Calculated properties

HSE06 hybrid DFT run on orthorhombic Pb4SSeTe2 (space group No. 69) finished: unit cell volume = 1999 Å³, number of formula units Z = 8
MACE-MPA-0 (machine-learned potential) run on rhombohedral HgAl4As4S (space group No. 160) finished: conventional cell volume (hexagonal axes, Z = 3) = 720.4 Å³, volume per atom = 24.01 Å³
r²SCAN+rVV10 run on orthorhombic ordered Hg0.75Cd0.25H (space group No. 71) finished: cell volume V = 346.1 Å³, number of atoms in the cell = 16
HSE06 hybrid DFT run on cubic Co2Si (dicobalt silicide) (space group No. 225) (remark: doubtful) finished: conventional cell volume = 141.5 Å³, number of formula units Z = 4
r2SCAN meta-GGA run on tetragonal LaOBr (lanthanum oxybromide) (space group No. 129) finished: unit cell volume = 131.3 Å³, number of atoms in the cell = 6, volume per atom = 21.88 Å³
r²SCAN+rVV10 run on tetragonal Sr2ScO3I (space group No. 129) finished: unit cell volume = 271.3 Å³, number of atoms in the cell = 14, volume per atom = 19.38 Å³
DFT (PBEsol) run on triclinic AlGa4N3As2 (space group No. 1) finished: unit cell volume = 149.5 Å³, number of atoms in the cell = 10
DFT-LDA run on monoclinic Ge4N4OS (space group No. 8) finished: unit cell volume (20 atoms) = 284.9 Å³
r2SCAN meta-GGA run on tetragonal Mg4RhCu (space group No. 123) finished: conventional cell volume (6 atoms) = 102.6 Å³
GFN1-xTB (tight binding) run on cubic Ag4I3Cl (space group No. 221) finished: unit cell volume = 219.5 Å³, number of formula units Z = 1, volume per atom = 27.44 Å³
HISS run on tetragonal Fe2Al (space group No. 140) finished: unit cell volume (Z = 4) = 169.7 Å³
HSE06 hybrid DFT run on rhombohedral RbAlIn2Cl6 (space group No. 146) finished: cell volume V (hexagonal axes) = 938.9 Å³, number of formula units Z = 3